First-principles data

With DFT (PBEsol), we obtain for Re4ScSi2 in P4_2/mnm a unit-cell volume of 214.3 Å³, a number of atoms in the cell of 14 and a volume per atom of 15.31 Å³.
Calculations on BHfRhRu2 in P4/mmm with r2SCAN meta-GGA yield a unit-cell volume of 68.35 Å³ and a number of formula units Z of 1.
With r2SCAN meta-GGA, we obtain for SSe6Sn8Te in Cmmm a unit-cell volume of 879.4 Å³ and a number of atoms in the cell of 32.
With AM05, we obtain for W2MoO9 in P-3m1 a unit-cell volume of 165.5 Å³, a number of formula units Z of 1 and a volume per atom of 13.79 Å³.
With DFT-LDA, we obtain for C4H8N2OS in P2_1/c a unit-cell volume of 553.6 Å³ and a number of formula units Z of 4.
With PET-OMAD-S+D3(BJ) (machine-learned potential), we obtain for CdIn2Se4 in I-42m a unit-cell volume (14 atoms) of 371.5 Å³ and a volume per atom of 26.54 Å³.
Calculations on In3O6Sb in R3 with DFT (PBEsol) yield a unit-cell volume (hexagonal axes, 30 atoms) of 399.7 Å³.
With DFT-LDA, we obtain for SrMgAgSi2 in I-4m2 a unit-cell volume of 198.5 Å³ and a number of atoms in the cell of 10.
With PET-OMat-S (machine-learned potential), we obtain for C2CrMo in P4/mmm a unit-cell volume of 38.74 Å³ and a number of atoms in the cell of 4.
Calculations on N2OSi2 in Cmc2_1 with revTPSS yield a unit-cell volume (20 atoms) of 240.8 Å³.
With r2SCAN meta-GGA, we obtain for FeGeRhTi in F-43m a unit-cell volume (16 atoms) of 212.8 Å³ and a volume per atom of 13.30 Å³.
Calculations on A15 SnTa3 with HSE06 hybrid DFT yield a unit-cell volume of 148.1 Å³, a number of atoms in the cell of 8 and a volume per atom of 18.52 Å³.
Calculations on Mg2STe in P3m1 with PET-MAD-S 1.6+D3(BJ) (machine-learned potential) yield a unit-cell volume of 109.0 Å³ and a number of formula units Z of 1.
Calculations on AuPt3Y2 in P4mm with TM yield a unit-cell volume (Z = 1) of 115.4 Å³.
With DFT (PBEsol), we obtain for AsZr in R3m a unit-cell volume (hexagonal axes) of 238.3 Å³ and a number of formula units Z of 6.
With r2SCAN meta-GGA, we obtain for ScMoO2 in P-1 a unit-cell volume of 976.0 Å³ and a number of atoms in the cell of 80.
With HSE06 hybrid DFT, we obtain for Bi2O5 in C2/c a unit-cell volume (28 atoms) of 373.0 Å³ and a volume per atom of 13.32 Å³.
With DFT (PBEsol), we obtain for Cs2F5MoO in I4mm a unit-cell volume of 375.0 Å³ and a number of atoms in the cell of 18.
Calculations on Ge6Si5Zr in C2 with SevenNet-l3i5 (machine-learned potential) yield a unit-cell volume (24 atoms) of 548.8 Å³.
With PBE0, we obtain for O7Si2SrZr in P2_1/c a unit-cell volume (Z = 4) of 589.6 Å³ and a volume per atom of 13.40 Å³.
Calculations on TiNbAlC in P-6m2 with DFT (PBEsol) yield a unit-cell volume (Z = 2) of 111.1 Å³.
Calculations on MgZnGe2As4 in Pc with PBEsol+D3(BJ) yield a unit-cell volume of 374.8 Å³, a number of formula units Z of 2 and a volume per atom of 23.42 Å³.
Calculations on C4GeSi6Sn in P1 with PET-OMat-S (machine-learned potential) yield a unit-cell volume of 166.4 Å³, a number of formula units Z of 1 and a volume per atom of 13.87 Å³.
With r2SCAN meta-GGA, we obtain for TiO in P-62m a unit-cell volume of 61.56 Å³ and a number of atoms in the cell of 6.